Simulation summary

compound & space group & case & theory & remark & result & measured \\
\hline
trigonal HoH$_{3}$ & No. 165 & free carriers (electrons) & r2SCAN + spin-orbit coupling & The undoped crystal's own electrons and holes change the coefficient by 10 μV/K or more up to 10¹⁹ per cm³ at 300 K, up to 10²⁰ at 600 K and up to 10²⁰ at 900 K, and the second set's often at heavier doping and lower temperature too. Those values, of which some even have their sign reversed, hang on the gap, and on giving electrons and holes the same relaxation time. r2SCAN usually makes a gap too narrow. In the DFT code and without spin-orbit coupling, HSE06 gives these bands a gap of 0.18 eV & maximum PF/τ at 900 K with a Seebeck coefficient of at least 100 μV/K in magnitude 11 ×10¹⁰ W/(m K² s) & - \\
Cd3Hg2Te5 & Imm2 & - & DFT-PBEsol & - & bulk modulus K 42 GPa & - \\
P63/mmc Zr(0001) on P212121 As2O5(101) & - & - & r2SCAN+rVV10 with HSE06 band edges & this method failed a lab check: a barrier's change between two metals on one substrate & E$_{c}$ − E$_{F}$ at the interface 0.47 eV; E$_{F}$ − E$_{v}$ at the interface 3.32 eV & - \\
tetragonal BaAl$_{2}$Te$_{4}$ & No. 125 & - & DFT (r2SCAN) & - & mass density 4.62 g cm⁻³; E$_{hull}$ (compound itself excluded from the hull) -71 meV/atom; crystal binding energy relative to isolated atoms 3.70 eV/atom & - \\
tetragonal Cs$_{2}$PuI$_{5}$Cl & No. 107 & - & r2SCAN+rVV10 & - & shortest Pu–Cl bond length 2.57 Å; shortest Pu–I bond length 2.98 Å; shortest Cs–I bond length 4.07 Å & - \\
trigonal Al$_{3}$P$_{2}$As & No. 156 & at a pressure of 1 GPa & GW (G₀W₀@LDA) & - & theoretical E$_{gap}$ 1.8 eV & - \\
rhombohedral LaAlO$_{3}$ & No. 167 & - & G0W0 with the Bethe-Salpeter equation (from r2SCAN) & - & G0W0-BSE energy of the first direct exciton 6.06 eV; theoretical exciton binding energy E$_{b}$ accounted for in the optical band gap 0.34 eV & - \\
Ta5W2 & R-3m & neutral W-on-Ta antisite (next to 7 Ta and 1 W), 28-atom cell, W-rich & DFT-PBEsol & - & formation energy E$_{f}$ -0.3 eV & - \\
PdCuSn2 & P-3m1 & - & DFT (r2SCAN) & - & volume 19 A^3/atom & - \\
trigonal GeO$_6$Si$_2$Zn & P3m1 & - & DFT (r2SCAN) & - & 50th-percentile optical transition energy 6.952 eV & - \\
Ga5O7(OH) & P63mc & holes & HSE06 + spin-orbit coupling & - & thermoelectric power at 300 K and a carrier density of 1e+18 cm⁻³ 733 μV/K; thermoelectric power at 300 K and a carrier density of 1e+19 cm⁻³ 534 μV/K; thermoelectric power at 300 K and a carrier density of 1e+20 cm⁻³ 337 μV/K; thermoelectric power at 300 K and a carrier density of 1e+21 cm⁻³ 150 μV/K & - \\
Y3AuS & Pnma & - & r2SCAN+rVV10 & - & V$_{zz}$(S) 0.72 ×10²¹ V/m²; sulfur electric field gradient (EFG) asymmetry parameter 0.91; absolute value of eQV_zz/h at the sulfur nucleus 1.22 MHz; S NQR frequency ν$_{NQR}$ (highest line) 0.686 MHz & - \\
wurtzite ZnTe & P63mc & - & r2SCAN+rVV10 & - & bulk modulus K 52 GPa & ZnTe (zincblende, F-43m): bulk modulus = 51 GPa \\
orthorhombic Al$_{2}$S$_{2}$BrI & No. 25 & - & DFT (LDA) & - & E$_{form}$ -1.2 eV/atom & - \\
trigonal Tl$_{2}$PdPt$_{3}$S$_{6}$ & No. 164 & - & DFT (r2SCAN) & - & volume 22 A^3/atom & - \\
monoclinic PdHfSe$_{2}$ & No. 14 & - & r2SCAN+rVV10 shifted to the HSE06 gap & - & n(0) 3.36; high-frequency dielectric constant 11.3; 589 nm refractive index 3.88; optical birefringence (λ → ∞) 0.707; birefringence (λ = 589 nm) 0.816; direct absorption edge (α = 1 μm⁻¹) 1.05 eV & - \\
rhombohedral Al$_{2}$(CN$_{2}$)$_{3}$ & No. 167 & - & DFT (r2SCAN) & - & bulk modulus K 113 GPa & - \\
rutile-type WO$_{2}$ & - & - & DFT (r2SCAN) & - & elastic stiffness c33 539.8 GPa; elastic stiffness c44 158.3 GPa; ν$_{VRH}$ 0.283 & - \\
tetragonal Pb$_{3}$CdSSe$_{3}$ & No. 99 & +1% biaxial (001) strain at constant perpendicular cell length & DFT (r2SCAN) & - & average nearest-neighbor distance 2.886 Å; shortest Cd nearest-neighbour distance 2.715 Å; d$_{max}$ from Cd to its first coordination shell 3.049 Å & - \\
Cu3AsS4 & P-43m & Sc substituting for As, 1 in 4 & SevenNet-l3i5 (machine-learned potential) & - & substitutional energy -3.8 eV & - \\
rhombohedral Rb$_{2}$NaAmI$_{6}$ & No. 166 & - & r2SCAN+rVV10 & - & E above hull 75 meV/atom; crystal binding energy relative to isolated atoms 2.89 eV/atom; mass density 4.41 g cm⁻³; formation enthalpy with spin-orbit coupling -1.479 eV/atom & - \\
olivine-type sodium lutetium germanate & - & - & DFT (r2SCAN) & without LO-TO splitting & ω$_{max}$(Γ) 845 cm^-1 & - \\
tetragonal Sr$_{2}$MgAl & No. 99 & - & HISS & - & lowest zone-center optical phonon frequency (negative if imaginary) 55.36 cm^-1 & - \\
monoclinic CsZnH$_{3}$ & No. 14 & - & DFT (r2SCAN) & - & V$_{zz}$(Cs) -4.23 ×10²¹ V/m²; cesium electric field gradient (EFG) asymmetry parameter 0.70; absolute value of eQV_zz/h at the cesium nucleus 0.351 MHz; Cs NQR frequency ν$_{NQR}$ (highest line) 0.071 MHz; V$_{zz}$(Zn) 10.6 ×10²¹ V/m²; zinc electric field gradient (EFG) asymmetry parameter 0.72 & - \\
hexagonal WO$_{3}$ & No. 191 & copper at the tungsten position (CuW), substitution level 1/6 & hybrid DFT (HSE06) & - & theoretical energy separation between the highest filled and lowest empty states 0.000 eV & - \\
trigonal NaPrFeH$_{6}$ & No. 156 & - & DFT (r2SCAN) & - & E$_{form}$ -0.4 eV/atom & - \\
P63mc ZnO(0001)A on Fm-3m ZrO2(111), fit 2 & - & - & r2SCAN+rVV10 & - & work of separation per unit area 1.73 J m-2; shortest nearest-neighbour distance across the interface 1.92 Å & - \\
monoclinic Ba$_{2}$UCu$_{2}$As$_{4}$ & No. 12 & - & r2SCAN+rVV10 & - & Bader volume averaged over Ba sites 27.5 Å3; Bader volume averaged over U sites 20.7 Å3; Bader volume averaged over Cu sites 14.5 Å3; Bader volume averaged over As sites 29.5 Å3 & - \\
Ba4Ta2O9 & P63/m & - & DFT (r2SCAN) & - & ∂P$_{a}$/∂T at constant strain at 300 K 2.1 MPa/K; thermal pressure coefficient along the b axis at 300 K 2.1 MPa/K; thermal pressure coefficient along the c axis at 300 K 0.64 MPa/K & - \\
Ca0.375Sr0.625SnO3 & Pnma & random alloy & hybrid DFT (HSE06) & - & theoretical E$_{g}$ (with SOC) 3.75 eV; theoretical E$_{g}$ (direct) 3.93 eV; theoretical bowing constant of the band gap 0.13 eV & - \\
tetragonal Ga$_{2}$SbSe$_{4}$ & No. 126 & - & r2SCAN+rVV10 shifted to the HSE06 gap & - & n(0) 2.94; high-frequency dielectric constant 8.64; 589 nm refractive index 3.33; optical birefringence (λ → ∞) 0.194; birefringence (λ = 589 nm) 0.338; direct absorption edge (α = 1 μm⁻¹) 2.68 eV & - \\
tetragonal ordered Ba$_{0.5}$Sr$_{0.5}$O & No. 123 & hole transport & HSE06 + spin-orbit coupling & - & thermoelectric power at 300 K and a carrier density of 1e+18 cm⁻³ 568 μV/K; thermoelectric power at 300 K and a carrier density of 1e+19 cm⁻³ 372 μV/K; thermoelectric power at 300 K and a carrier density of 1e+20 cm⁻³ 191 μV/K; thermoelectric power at 300 K and a carrier density of 1e+21 cm⁻³ 73 μV/K & - \\